First-principles data

VAu2 intermetallic (Cmcm) / PET-OMat-S (machine-learned potential) / cell volume (Z = 4): 201.0 Å³